EAM (force field) gives tetragonal NiPt<sub>5</sub>Fe<sub>4</sub> (space group P4/mmm, #123) a volume of the unit cell (Z = 1) of 127.9 Å³.

HSEsol predicts that TlInCl4 (space group P2/c) has a unit cell volume of 366.8 Å³, a number of formula units Z of 2 and a volume per atom of 30.57 Å³.

r²SCAN predicts that orthorhombic Ag<sub>4</sub>LaBa (space group Pmmm, #47) has a unit cell volume of 161.5 Å³ and a number of formula units Z of 1.

r²SCAN predicts that rhombohedral AgCuNi<sub>2</sub>Sc<sub>4</sub> (space group R-3m, #166) has a cell volume (hexagonal axes, 24 atoms) of 407.5 Å³ and a volume per atom of 16.98 Å³.